First-principles data

## Cr2TiTe2Se2 (space group P21/m), 2 + 2 superlattice
vdW-DF2 results
net spin moment: 1.09 Bohr magnetons per atom

## Mn₁₆Be₈AlSi₂₃ (space group P4mm)
r2SCAN meta-GGA results
net spin moment: 0.00 Bohr magnetons per atom

## Co₂RhBr₈ (space group C2/m)
r2SCAN+U+rVV10 results
net spin moment: 0.00 Bohr magnetons per atom

## Sc4GeSe2 (space group Cmcm)
r2SCAN meta-GGA results
net spin moment: 0.08 Bohr magnetons per atom

## Sr₅La₃Mn₄W₄O₂₄ (space group P1)
r2SCAN+U results
net spin moment: 0.42 Bohr magnetons per atom

## LaGdZn₂As₂O₂ (space group P4mm)
r2SCAN meta-GGA results
net spin moment: 0.00 Bohr magnetons per atom

## InCdVBr₆ (space group P312)
r2SCAN meta-GGA results
net spin moment: 0.23 Bohr magnetons per atom

## AuGa (space group Pnma)
DFT-LDA results
net spin moment: 0.00 Bohr magnetons per atom

## La2GeSi3 (space group Imm2)
r2SCAN meta-GGA results
net spin moment: 0.00 Bohr magnetons per atom

## Eu₃Pd₃ZnAs₄ (space group Pmmm)
r2SCAN meta-GGA results
net spin moment: 0.00 Bohr magnetons per atom

## Hf₃Mn₃Ge₂Si (space group P-62m)
r2SCAN meta-GGA results
net spin moment: 0.90 Bohr magnetons per atom

## Ir2Sn3 (space group P63/mmc)
r2SCAN meta-GGA results
net spin moment: 0.00 Bohr magnetons per atom